Computed values

- rhombohedral hafnium tantalum nitride Hf₂TaN₂ (R3̄m): r²SCAN+rVV10 volume of the conventional unit cell (hexagonal axes) 199.3 Å³, number of formula units Z 3, volume per atom 13.28 Å³
- rhombohedral ordered InSe₀.₅S₀.₅ (R3m): r²SCAN+rVV10 volume of the conventional unit cell (hexagonal axes) 334.6 Å³, number of atoms in the cell 12
- hexagonal hafnium zirconium titanium nitride Hf₃ZrTi₂N₆ (P6̄m2): DFT-r2SCAN volume of the conventional unit cell (Z = 1) 132.1 Å³
- tetragonal Mg-Ti-Zn compound MgTiZn (P4/nmm): MACE-MPA-0 (machine-learned potential) (remark: doubtful: it relaxed to a cell whose proportions differ from the given one's by over 8%) volume of the conventional unit cell 105.5 Å³, number of formula units Z 2
- monoclinic As₄Te₃ (C2/m): DFT-r2SCAN (remark: doubtful: it relaxed to a cell whose proportions differ from the given one's by over 8%) volume of the conventional unit cell (Z = 2) 376.4 Å³
- trigonal ScGe₂SbSe₅ (P3m1): rev-vdW-DF2 volume of the conventional unit cell (Z = 1) 222.7 Å³
- Ti3Ni2Al (P4/mmm): MACE-MPA-0 (machine-learned potential) volume of the conventional unit cell 87.32 Å³, number of atoms in the cell 6
- tetragonal scandium nickel arsenide ScNi₄As₂ (P4₂/mnm): optPBE-vdW volume of the conventional unit cell (14 atoms) 192.5 Å³
- trigonal Pb₂GeSi₅ (P3m1): r²SCAN-L volume of the conventional unit cell 199.8 Å³, number of formula units Z 1
- trigonal IrRbPO₆ (P312): DFT-r2SCAN volume of the conventional unit cell 131.2 Å³, number of atoms in the cell 9, volume per atom 14.58 Å³
- orthorhombic lanthanum osmium iridium silicide La₁₀Os₇Ir₃Si₁₀ (Pmm2): DFT-r2SCAN volume of the conventional unit cell (30 atoms) 648.0 Å³, volume per atom 21.60 Å³
- orthorhombic scandium tin sulfide Sc₄SnS₃ (Cmmm): DFT-HSE06 volume of the conventional unit cell 310.5 Å³, number of atoms in the cell 16
- monoclinic barium vanadium oxide Ba₃V₄O₁₃ (C2/c): DFT-r2SCAN volume of the conventional unit cell 1350 Å³, number of formula units Z 4, volume per atom 16.88 Å³
- hexagonal manganese palladium phosphide MnPdP (P6̄2m): DFT-PBEsol (remark: not the ground state) volume of the conventional unit cell 119.0 Å³, number of atoms in the cell 9
- TiNiCo2Al10 (I4/mmm): EAM (force field) (remark: doubtful: it relaxed to a cell whose proportions differ from the given one's by over 8%) volume of the conventional unit cell (28 atoms) 468.3 Å³
- tetragonal ScBaSiF (P4/nmm): SevenNet-0 (machine-learned potential) volume of the conventional unit cell (Z = 2) 197.3 Å³
- Sc2VIr5C2 (P4/mbm): DFT-PBE volume of the conventional unit cell 269.8 Å³, number of atoms in the cell 20, volume per atom 13.49 Å³
- Zr3CoGa3 (C2/m): DFT-r2SCAN volume of the conventional unit cell 500.9 Å³, number of atoms in the cell 28
- trigonal gallium aluminum nitride GaAlN₂ (P3m1): r²SCAN+rVV10 volume of the conventional unit cell 43.36 Å³, number of formula units Z 1
- AlB3N4 (P-43m): PBE+D3(BJ) volume of the conventional unit cell (Z = 1) 56.00 Å³
- cubic ordered W₀.₅Mo₀.₅ (Fd3̄m): DFT-r2SCAN volume of the conventional unit cell 252.5 Å³, number of atoms in the cell 16
- ScAgCuGa (F-43m): DFT-PBEsol volume of the conventional unit cell (Z = 4) 251.6 Å³
- CaCuOTe (P4/nmm): SevenNet-0 (machine-learned potential) volume of the conventional unit cell 188.0 Å³, number of atoms in the cell 8
- TaNb2WSe8 (P-6m2): GFN1-xTB (tight binding) volume of the conventional unit cell 218.1 Å³, number of atoms in the cell 12
- orthorhombic tantalum zirconium carbide Ta₃ZrC₄ (Pmmm): DFT-HSE06 volume of the conventional unit cell (Z = 1) 91.23 Å³
- orthorhombic Nb-V-W compound NbV₂W₉ (Immm): DFT-r2SCAN volume of the conventional unit cell 374.3 Å³, number of formula units Z 2, volume per atom 15.60 Å³
- tetragonal lanthanum yttrium copper antimonide LaYCu₂Sb₄ (P4mm): DFT-r2SCAN volume of the conventional unit cell 192.0 Å³, number of formula units Z 1, volume per atom 24.00 Å³
- orthorhombic Hf-Zn compound HfZn (Cmcm): DFT-r2SCAN volume of the conventional unit cell (Z = 4) 144.9 Å³
- monoclinic ZnGe₂O₅ (C2/c): N12 volume of the conventional unit cell 358.1 Å³, number of atoms in the cell 32, volume per atom 11.19 Å³
- tetragonal Zr-Pd-Pt-In compound Zr₂PdPtIn₄ (P4/mmm): PET-OMat-S (machine-learned potential) volume of the conventional unit cell (Z = 1) 160.8 Å³
- monoclinic K-Cu-Au compound KCuAu₆ (C2/m): DFT-r2SCAN volume of the conventional unit cell 317.6 Å³, number of atoms in the cell 16, volume per atom 19.85 Å³
- AlGaAs2 (P4/mmm): WC volume of the conventional unit cell 74.12 Å³, number of formula units Z 1